First-principles data

Crystal & Symmetry & Theory & Result & experiment \\
\hline
K₃In₂Bi₃ & Cmcm, orthorhombic & r2SCAN+rVV10 & D_calc 5.65 g/cc; energy above the lowest-energy combination of other phases 8 meV atom⁻¹; atomisation energy per atom 2.39 eV atom⁻¹; DOS at E_F 0.064 per eV per atom & - \\
PaP2 & C2/m & DFT-r2SCAN & D_calc 7.58 g/cc; energy above the lowest-energy combination of other phases 248 meV atom⁻¹; atomisation energy per atom 5.30 eV atom⁻¹; DOS at E_F 0.68 per eV per atom & - \\
stibiotantalite (TaSbO₄) & - & r2SCAN+rVV10 & D_calc 7.63 g/cc; energy above the lowest-energy combination of other phases -40 meV atom⁻¹; atomisation energy per atom 6.23 eV atom⁻¹ & density 7.46 g/cm³ (stibiotantalite) \\
Sr₂Ag₂C₁₂Se₃ & P1, triclinic & r2SCAN+rVV10 & D_calc 4.52 g/cc; energy above the lowest-energy combination of other phases 45 meV atom⁻¹; atomisation energy per atom 6.31 eV atom⁻¹; DOS at E_F 0.02 per eV per atom & - \\
SrAgAs & P6₃/mmc, hexagonal & r2SCAN+rVV10 & D_calc 6.12 g/cc; energy above the lowest-energy combination of other phases -58 meV atom⁻¹; atomisation energy per atom 3.65 eV atom⁻¹ & - \\
Zr2Br3Cl & Cm & r2SCAN+rVV10 & D_calc 5.06 g/cc; energy above the lowest-energy combination of other phases 30 meV atom⁻¹; atomisation energy per atom 4.57 eV atom⁻¹ & - \\
OsPS & P2₁/c, monoclinic & DFT-r2SCAN & D_calc 9.12 g/cc; energy above the lowest-energy combination of other phases -91 meV atom⁻¹; atomisation energy per atom 5.46 eV atom⁻¹ & density 9.24 g/cm³ (arsenopyrite type, 298 K, X-ray density) \\
TlMg(CO₃)₂ & R-3, rhombohedral & DFT-r2SCAN & D_calc 5.10 g/cc; energy above the lowest-energy combination of other phases 51 meV atom⁻¹; atomisation energy per atom 5.27 eV atom⁻¹ & - \\
Cs₂NiCoO₄ & I-4, tetragonal & r2SCAN+U & D_calc 5.24 g/cc; energy above the lowest-energy combination of other phases 86 meV atom⁻¹ & - \\
PrPt₂O₄ & I4₁/a, tetragonal & DFT-PBE & D_calc 10.64 g/cc; energy above the lowest-energy combination of other phases -18 meV atom⁻¹; DOS at E_F 0.59 per eV per atom & - \\
Cs₂Pt₃Po₄ & Fmmm, orthorhombic & r2SCAN+rVV10 & D_calc 8.95 g/cc; atomisation energy per atom 3.82 eV atom⁻¹ & - \\
Cs₂CdMnF₆ & Fm-3m, cubic & DFT-r2SCAN & D_calc 5.35 g/cc; energy above the lowest-energy combination of other phases -3 meV atom⁻¹; atomisation energy per atom 3.95 eV atom⁻¹ & - \\
Pa2MnSi4 & Amm2 & DFT-r2SCAN & D_calc 8.23 g/cc; atomisation energy per atom 5.41 eV atom⁻¹; DOS at E_F 0.568 per eV per atom & - \\
Ra₂Pt & P-3m1, trigonal & DFT-r2SCAN & D_calc 7.23 g/cc; energy above the lowest-energy combination of other phases -62 meV atom⁻¹; atomisation energy per atom 3.51 eV atom⁻¹; DOS at E_F 0.43 per eV per atom & - \\
PbI₂ (lead iodide) & Pnma, orthorhombic & r2SCAN+rVV10 & D_calc 6.68 g/cc; energy above the lowest-energy combination of other phases 40 meV atom⁻¹; atomisation energy per atom 2.70 eV atom⁻¹ & PbI2 (2H, P-3m1): density 6.16 g/cm³; PbI2 (P-3m1): cohesive energy 2.02 eV per atom (heats of formation) \\
KWO₃ & Pm-3m, cubic & DFT-r2SCAN & D_calc 7.45 g/cc; energy above the lowest-energy combination of other phases -8 meV atom⁻¹; atomisation energy per atom 5.80 eV atom⁻¹; DOS at E_F 0.20 per eV per atom & - \\